{"compound": "orthorhombic Ru2CeB2", "space_group": "Fddd, orthorhombic", "method": "r2SCAN", "magnetic moment per atom [Bohr magnetons per atom]": 0.11}
{"compound": "monoclinic GaAl3N4", "space_group": "Pm, monoclinic", "method": "PBE", "remark": "without LO-TO splitting", "maximum zone-center phonon frequency (no LO-TO splitting) [cm^-1]": 716}